Al [Fm-3m] by GGA-PBEsol => cell volume (4 atoms) 64.54 Å³, volume per atom 16.14 Å³
TiV2C2 [Immm] by r²SCAN => cell volume (Z = 2) 110.5 Å³
CsTlO(CO3) [P-6] by r²SCAN => unit cell volume (7 atoms) 117.0 Å³
Cd$_{2}$Se$_{3}$S [P2$_{1}$] by r²SCAN => conventional cell volume 287.4 Å³, number of atoms in the cell 12
Pt$_{2}$TaMgSr [I$\bar{4}$m2] by HSE12s => unit cell volume (10 atoms) 215.5 Å³
ceria (CeO$_{2}$) by WC => unit-cell volume (Z = 4) 158.3 Å³
Ag$_{4}$TeS [C2/c] by r²SCAN => cell volume V (24 atoms) 543.4 Å³, volume per atom 22.64 Å³
Ti3Ta5C4 [Pmc21] by r²SCAN => unit cell volume 324.7 Å³, number of formula units Z 2
PaO(IO4) [Pna21] by GGA-PBEsol => unit-cell volume (28 atoms) 376.3 Å³
Pu$_{3}$ICl$_{7}$ [P3m1] by r2SCAN+rVV10 => volume of the unit cell (Z = 1) 388.2 Å³
AlKSiS$_{4}$ [I$\bar{4}$] by GGA-PBE => cell volume V 360.6 Å³, number of atoms in the cell 14
Bi$_{2}$FeBa$_{7}$O$_{2}$ [I4/mmm] by MACE-MPA-0 (machine-learned potential) => unit cell volume (Z = 2) 876.4 Å³
Ga$_{2}$AuCu$_{3}$Ca$_{4}$ [Cm] by PET-OMat-S (machine-learned potential) => unit cell volume 433.0 Å³, number of atoms in the cell 20
Cu$_{2}$ZnBa [C2/m] by PET-OMAD-S (machine-learned potential) => volume of the unit cell 172.9 Å³, number of formula units Z 2
Ag$_{2}$InAu$_{2}$Sb [P$\bar{4}$m2] by HSE => unit-cell volume (6 atoms) 135.9 Å³, volume per atom 22.64 Å³
ZnPtTi$_{4}$ [Cmmm] by r2SCAN+SOC => unit cell volume 190.9 Å³, number of atoms in the cell 12